Calculated properties

## Bi2IrAlO6 (P4/mmm)
vdW-DF-cx results
unit cell volume (Z = 1): 117.2 Å³

## Sn5Ba9Br16 (Pmn21, orthorhombic)
r²SCAN results
unit cell volume (Z = 2): 2044 Å³

## SrTe3 (P4/mmm, tetragonal)
r2SCAN+rVV10 results
unit cell volume: 138.7 Å³
number of atoms in the cell: 4

## ZrBeN2 (P3m1, trigonal)
r²SCAN results
cell volume: 42.56 Å³
number of formula units Z: 1
volume per atom: 10.64 Å³

## Bi2La4Te (I4/mmm, tetragonal)
r2SCAN+rVV10 results
cell volume (Z = 4): 968.0 Å³
volume per atom: 34.57 Å³

## Zn2SrF6 (P-31m, trigonal)
PBEsol results
conventional cell volume: 126.9 Å³
number of formula units Z: 1

## CuNiGe2 (Pmma, orthorhombic)
r²SCAN results
cell volume: 115.6 Å³
number of atoms in the cell: 8

## Mo4AlGeC2 (P-6m2)
mBEEF results
unit-cell volume (8 atoms): 104.3 Å³

## TaHf5C4 (P-3m1, trigonal)
PBEsol results
conventional cell volume (Z = 1): 145.0 Å³
volume per atom: 14.50 Å³

## Pt7Si4 (P-6m2, hexagonal)
PW91 results
unit cell volume: 176.5 Å³
number of formula units Z: 1

## CdMgGe2P4 (I-4, tetragonal)
r2SCAN+rVV10 results
unit-cell volume: 352.2 Å³
number of formula units Z: 2

## ZrPbO4 (Cmmm)
SevenNet-l3i5 (machine-learned potential) results
unit cell volume: 167.7 Å³
number of atoms in the cell: 12